First-principles data

Sb3SeS3 in P-1, conduction electrons by HSE06+SOC => highest power factor over relaxation time (300 K) 0.017 ×10¹⁰ W/(m K² s), highest power factor over relaxation time (600 K) 0.079 ×10¹⁰ W/(m K² s), highest power factor over relaxation time (900 K) 0.25 ×10¹⁰ W/(m K² s)
LuY2Cu in P4/mmm by DFT-HSE06 => calculated band gap 0.00 eV